{"compound": "orthorhombic dibismuth triselenide", "space_group": "Pnma", "system": "F_Se defect, Wyckoff 4c, x = 0.22, y = 0.25, z = 0.3, in the chemical potential limit that most favors the defect", "method": "r2SCAN+rVV10 with HSE06 band edges", "remark": "further charges may be stable", "formation energy with Fermi level at valence band top (charge +1) [eV]": -0.49, "formation energy with Fermi level at valence band top (charge -1) [eV]": 2.45}
{"compound": "RuPd₇Pt₄", "space_group": "P3̄m1", "method": "r2SCAN with spin–orbit coupling", "spin magnetisation [T]": 0.15}
{"compound": "RbPbBi", "space_group": "P6₃mc", "system": "(112̄0) biaxial strain, ε = +1%", "method": "HSE", "lattice constant a [Å]": 4.737, "lattice constant c [Å]": 13.58, "density [g/cm³]": 6.369, "mean distance to the nearest neighbour [Å]": 3.294, "shortest distance from Bi to its first shell of neighbours [Å]": 3.082, "longest distance from Bi to its first shell of neighbours [Å]": 3.097}
{"compound": "RhBr₃ (rhodium bromide)", "space_group": "C2/m", "system": "at a pressure of 4 GPa", "method": "r2SCAN+D3(BJ)", "lowest optical phonon at the zone centre (negative if imaginary) [cm⁻¹]": 80.88}